First-principles data

Crystal  Functional  Remark  Result  measured
In0.625Ga0.375As0.9375P0.0625/In0.75Al0.25As0.25P0.75 on InP(001)  HSE06 + spin-orbit coupling  -  electron barrier from the first layer into the second 0.550 eV; hole barrier from the first layer into the second 0.408 eV; theoretical first layer's gap 0.595 eV; theoretical second layer's gap 1.55 eV  -
SrSn0.25Ti0.75O3/La0.5Bi0.5ScO3 on La0.5Bi0.5ScO3(001)  a dielectric-dependent hybrid + spin-orbit coupling  this method failed a lab check: barrier for electrons  electron barrier from the first layer into the second 0.792 eV  -
junction between Al0.125Ga0.875As0.5625Sb0.4375 and InxAl1−xP (x = 0.75) on a (001) InP substrate  HSE06 + spin-orbit coupling  -  electron barrier from the first layer into the second 0.115 eV; hole barrier from the first layer into the second 0.800 eV; theoretical first layer's gap 0.843 eV; theoretical second layer's gap 1.76 eV  -
AlAs0.875Sb0.125/AlAs0.625Sb0.375 on AlAs0.625Sb0.375(001)  HSE06 + spin-orbit coupling  -  electron barrier from the first layer into the second 0.171 eV; hole barrier from the first layer into the second -0.195 eV; theoretical first layer's gap 1.583 eV; theoretical second layer's gap 1.559 eV  -
In0.8125Ga0.1875As/GaAs0.75Sb0.25 on InP(001)  HSE06 + spin-orbit coupling  -  electron barrier from the first layer into the second 0.385 eV; hole barrier from the first layer into the second -0.206 eV; theoretical first layer's gap 0.421 eV; theoretical second layer's gap 0.600 eV  -
junction between CdS1−xTex (x = 0.875) and CdxMg1−xTe (x = 0.5) on a (001) CdTe substrate  HSE06 + spin-orbit coupling  -  electron barrier from the first layer into the second 0.676 eV; hole barrier from the first layer into the second 0.274 eV; theoretical first layer's gap 1.10 eV; theoretical second layer's gap 2.05 eV  -
junction between CdS1−xSex (x = 0.125) and ZnxMg1−xSe (x = 0.125) on a (001) InP substrate  HSE06 + spin-orbit coupling  -  electron barrier from the first layer into the second 1.099 eV; hole barrier from the first layer into the second 0.228 eV; theoretical first layer's gap 1.969 eV; theoretical second layer's gap 3.296 eV  -
Hg0.3125Mg0.6875Te/CdTe on CdTe(110)  HSE06 + spin-orbit coupling  -  electron barrier from the first layer into the second -0.059 eV; hole barrier from the first layer into the second -0.232 eV; theoretical first layer's gap 1.557 eV; theoretical second layer's gap 1.266 eV  -
junction between In0.125Al0.875As0.9375P0.0625 and In0.1875Al0.8125As0.0625P0.9375 on a (001) GaAs substrate  HSE06 + spin-orbit coupling  -  electron barrier from the first layer into the second -0.272 eV; hole barrier from the first layer into the second 0.375 eV; theoretical first layer's gap 1.881 eV; theoretical second layer's gap 1.984 eV  -
junction between InAs and InP on a (001) In0.5Al0.5As substrate  HSE06 + spin-orbit coupling  -  electron barrier from the first layer into the second 0.488 eV; hole barrier from the first layer into the second 0.584 eV; theoretical first layer's gap 0.318 eV; theoretical second layer's gap 1.39 eV  the interface of InP with InAs: conduction band offset = 0.5 eV (InP's edge is the higher)
junction between Al0.6875Ga0.3125As0.4375Sb0.5625 and InxAl1−xAs (x = 0.25) on a (001) InP substrate  HSE06 + spin-orbit coupling  -  electron barrier from the first layer into the second -0.249 eV; hole barrier from the first layer into the second 0.519 eV; theoretical first layer's gap 1.483 eV; theoretical second layer's gap 1.753 eV  -
junction between InAs and In0.8125Al0.1875As0.6875P0.3125 on a (001) InAs substrate  HSE06 + spin-orbit coupling  -  electron barrier from the first layer into the second 0.377 eV; hole barrier from the first layer into the second 0.100 eV; theoretical first layer's gap 0.300 eV; theoretical second layer's gap 0.777 eV  -
junction between β-Al0.25In0.25Ga1.5O3 and β-(AlxGa1−x)2O3 (x = 0.625) on a (001) β-Al0.25Ga1.75O3 substrate  a dielectric-dependent hybrid + spin-orbit coupling  -  electron barrier from the first layer into the second 1.090 eV; theoretical first layer's gap 5.082 eV; theoretical second layer's gap 6.407 eV  -
LaScO3/Sr0.5Pb0.5ZrO3 on LaScO3(001)  a dielectric-dependent hybrid + spin-orbit coupling  this method failed a lab check: barrier for electrons  electron barrier from the first layer into the second -1.152 eV  -
junction between AlAs1−xSbx (x = 0.9375) and InxGa1−xAs (x = 0.875) on a (110) GaSb substrate  HSE06 + spin-orbit coupling  -  electron barrier from the first layer into the second -1.453 eV; hole barrier from the first layer into the second 0.149 eV; theoretical first layer's gap 1.481 eV; theoretical second layer's gap 0.177 eV  -
junction between ZnxCd1−xSe (x = 0.1875) and ZnTe on a (001) ZnTe substrate  HSE06 + spin-orbit coupling  -  electron barrier from the first layer into the second 1.301 eV; hole barrier from the first layer into the second -0.768 eV; theoretical first layer's gap 1.456 eV; theoretical second layer's gap 1.989 eV  -
junction between KNbO3 and Ba0.5Pb0.5Hf0.75Ti0.25O3 on a (001) KNbO3 substrate  a dielectric-dependent hybrid + spin-orbit coupling  this method failed a lab check: barrier for electrons  electron barrier from the first layer into the second 1.427 eV  -
Al0.1875Ga0.8125As0.125Sb0.875/GaSb on InAs(001)  HSE06 + spin-orbit coupling  -  electron barrier from the first layer into the second 0.008 eV; hole barrier from the first layer into the second -0.134 eV; theoretical first layer's gap 0.737 eV; theoretical second layer's gap 0.610 eV  -
junction between AlxGa1−xSb (x = 0.375) and InxAl1−xAs (x = 0.875) on a (001) AlSb substrate  HSE06 + spin-orbit coupling  -  electron barrier from the first layer into the second -1.01 eV; hole barrier from the first layer into the second 0.388 eV; theoretical first layer's gap 0.971 eV; theoretical second layer's gap 0.349 eV  -
junction between Hg0.5Zn0.3125Mg0.1875Te and Hg0.5Cd0.5S0.125Te0.875 on a (110) CdTe substrate  HSE06 + spin-orbit coupling  -  electron barrier from the first layer into the second -0.300 eV; hole barrier from the first layer into the second -0.077 eV; theoretical first layer's gap 0.667 eV; theoretical second layer's gap 0.290 eV  -
junction between KTaO3 and SrZrxTi1−xO3 (x = 0.5) on a (001) KTaO3 substrate  a dielectric-dependent hybrid + spin-orbit coupling  this method failed a lab check: barrier for electrons  electron barrier from the first layer into the second 0.763 eV  -
InAs0.125P0.875/In0.625Ga0.375As0.625P0.375 on InP(001)  HSE06 + spin-orbit coupling  -  electron barrier from the first layer into the second -0.129 eV; hole barrier from the first layer into the second -0.234 eV; theoretical first layer's gap 1.23 eV; theoretical second layer's gap 0.871 eV  -
junction between AlxGa1−xAs (x = 0.4375) and Ge on a (110) GaAs substrate  HSE06 + spin-orbit coupling  this method failed a lab check: barrier for electrons  electron barrier from the first layer into the second -0.335 eV  -
junction between InxGa1−xAs (x = 0.5625) and GaAs1−xSbx (x = 0.5) on a (001) InP substrate  HSE06 + spin-orbit coupling  -  electron barrier from the first layer into the second 0.496 eV; hole barrier from the first layer into the second -0.355 eV; theoretical first layer's gap 0.601 eV; theoretical second layer's gap 0.741 eV  -